Calculated properties

GaInPAs (P2221, #17)
functional: MACE-MPA-0 (machine-learned potential)
unit-cell volume: 201.1 Å³
number of atoms in the cell: 8

Ti2Zn3Si (P4/mmm, #123)
functional: r²SCAN
conventional cell volume: 348.7 Å³
number of atoms in the cell: 24

LaYTiO5 (P21/c)
functional: r²SCAN
unit cell volume: 909.4 Å³
number of formula units Z: 8

Pd3Sn2S2 (R-3m)
functional: r²SCAN+rVV10
unit cell volume (hexagonal axes): 400.5 Å³
number of atoms in the cell: 21